DFT results

Within DFT-r2SCAN, Hf2N2S [P-3m1] is found to have a Hf root mean square displacement (1D RMSD) at 0 K of 0.027 Å, a N root mean square displacement (1D RMSD) at 0 K of 0.049 Å and a S root mean square displacement (1D RMSD) at 0 K of 0.049 Å.
Ti6C2N [P42/mnm] was studied in DFT-r2SCAN, where its Ti root mean square displacement (1D RMSD) at 0 K equals 0.039 Å, its C root mean square displacement (1D RMSD) at 0 K equals 0.052 Å and its N root mean square displacement (1D RMSD) at 0 K equals 0.050 Å.
Within r2SCAN+U, Nd2NiO4 [P42/ncm] is found to have a Nd root mean square displacement (1D RMSD) at 0 K of 0.032 Å, a Ni root mean square displacement (1D RMSD) at 0 K of 0.038 Å and an O root mean square displacement (1D RMSD) at 0 K of 0.059 Å.
WBa2N3 [P-1] was studied in DFT-r2SCAN, where its Ba root mean square displacement (1D RMSD) at 0 K equals 0.039 Å, its W root mean square displacement (1D RMSD) at 0 K equals 0.029 Å and its N root mean square displacement (1D RMSD) at 0 K equals 0.064 Å.
Ba6TeSe5 [C2/m] was studied in r2SCAN+rVV10, where its Ba root mean square displacement (1D RMSD) at 0 K equals 0.041 Å, its Te root mean square displacement (1D RMSD) at 0 K equals 0.041 Å and its Se root mean square displacement (1D RMSD) at 0 K equals 0.047 Å.
InAsS3 [Pnma] was studied in r2SCAN+rVV10, where its In root mean square displacement (1D RMSD) at 0 K equals 0.042 Å, its As root mean square displacement (1D RMSD) at 0 K equals 0.049 Å and its S root mean square displacement (1D RMSD) at 0 K equals 0.055 Å.
Within DFT-r2SCAN, BaNp(PO4)2 [C2/c] is found to have a Ba root mean square displacement (1D RMSD) at 0 K of 0.042 Å, a Np root mean square displacement (1D RMSD) at 0 K of 0.029 Å, a P root mean square displacement (1D RMSD) at 0 K of 0.040 Å and an O root mean square displacement (1D RMSD) at 0 K of 0.058 Å.
Ir2NiCa7O12 [R32] was studied in r2SCAN+U, where its Ca root mean square displacement (1D RMSD) at 0 K equals 0.048 Å, its Ni root mean square displacement (1D RMSD) at 0 K equals 0.047 Å, its Ir root mean square displacement (1D RMSD) at 0 K equals 0.026 Å and its O root mean square displacement (1D RMSD) at 0 K equals 0.059 Å.